{"compound": "orthorhombic ScTaRu2", "space_group": "Pmma, orthorhombic", "method": "DFT-r2SCAN", "reflectance (450 nm) [%]": 53, "reflectance (550 nm) [%]": 54, "reflectance (633 nm) [%]": 54, "reflectance (650 nm) [%]": 54}
{"compound": "tetragonal Rh2ZnAl", "space_group": "P4/mmm, tetragonal", "method": "DFT-r2SCAN", "reflectance (450 nm) [%]": 49, "reflectance (550 nm) [%]": 48, "reflectance (633 nm) [%]": 50, "reflectance (650 nm) [%]": 50}
{"compound": "Ca2Ag6Ga3", "space_group": "P-62m", "method": "DFT-r2SCAN", "reflectance (450 nm) [%]": 69, "reflectance (550 nm) [%]": 73, "reflectance (633 nm) [%]": 75, "reflectance (650 nm) [%]": 75}
{"compound": "tetragonal Y2MgNi3Ge4", "space_group": "P-4m2, tetragonal", "method": "DFT-r2SCAN", "reflectance (450 nm) [%]": 44, "reflectance (550 nm) [%]": 45, "reflectance (633 nm) [%]": 47, "reflectance (650 nm) [%]": 48}
{"compound": "Mg2Cu2Ge", "space_group": "C2/c", "method": "DFT-r2SCAN", "reflectance (450 nm) [%]": 58, "reflectance (550 nm) [%]": 57, "reflectance (633 nm) [%]": 57, "reflectance (650 nm) [%]": 58}
{"compound": "trigonal Hf10Ga6N", "space_group": "P-31m, trigonal", "method": "DFT-r2SCAN", "reflectance (450 nm) [%]": 42, "reflectance (550 nm) [%]": 49, "reflectance (633 nm) [%]": 48, "reflectance (650 nm) [%]": 48}
{"compound": "ScPt2Ga", "space_group": "P63/mmc", "method": "DFT-r2SCAN", "reflectance (450 nm) [%]": 44, "reflectance (550 nm) [%]": 45, "reflectance (633 nm) [%]": 48, "reflectance (650 nm) [%]": 49}
{"compound": "hexagonal SrGe2", "space_group": "P6_3mc, hexagonal", "method": "DFT-r2SCAN", "reflectance (450 nm) [%]": 49, "reflectance (550 nm) [%]": 44, "reflectance (633 nm) [%]": 45, "reflectance (650 nm) [%]": 45}
{"compound": "tetragonal CaMoRuP2", "space_group": "I-4m2, tetragonal", "method": "DFT-r2SCAN", "reflectance (450 nm) [%]": 42, "reflectance (550 nm) [%]": 41, "reflectance (633 nm) [%]": 43, "reflectance (650 nm) [%]": 44}
{"compound": "tetragonal CaLa2MgN", "space_group": "P4/mmm, tetragonal", "method": "r2SCAN+rVV10", "reflectance (450 nm) [%]": 48, "reflectance (550 nm) [%]": 45, "reflectance (633 nm) [%]": 45, "reflectance (650 nm) [%]": 46}
{"compound": "Y3Mg2Au3", "space_group": "P63/mcm", "method": "DFT-r2SCAN", "reflectance (450 nm) [%]": 48, "reflectance (550 nm) [%]": 61, "reflectance (633 nm) [%]": 64, "reflectance (650 nm) [%]": 64}
{"compound": "CaYPd2P2", "space_group": "P-3m1", "method": "DFT-r2SCAN", "reflectance (450 nm) [%]": 38, "reflectance (550 nm) [%]": 46, "reflectance (633 nm) [%]": 49, "reflectance (650 nm) [%]": 48}
{"compound": "cubic CoMn2S4", "space_group": "Fd-3m, cubic", "method": "DFT-r2SCAN", "reflectance (450 nm) [%]": 33, "reflectance (550 nm) [%]": 33, "reflectance (633 nm) [%]": 27, "reflectance (650 nm) [%]": 26}
{"compound": "tetragonal ZrNbPd", "space_group": "P4/nmm, tetragonal", "method": "DFT-r2SCAN", "reflectance (450 nm) [%]": 54, "reflectance (550 nm) [%]": 55, "reflectance (633 nm) [%]": 57, "reflectance (650 nm) [%]": 57}
{"compound": "SrSc2Ni3", "space_group": "P4/mmm", "method": "DFT-r2SCAN", "reflectance (450 nm) [%]": 40, "reflectance (550 nm) [%]": 47, "reflectance (633 nm) [%]": 49, "reflectance (650 nm) [%]": 51}
{"compound": "orthorhombic ScPtSi", "space_group": "Pnma, orthorhombic", "method": "DFT-r2SCAN", "reflectance (450 nm) [%]": 42, "reflectance (550 nm) [%]": 42, "reflectance (633 nm) [%]": 48, "reflectance (650 nm) [%]": 49}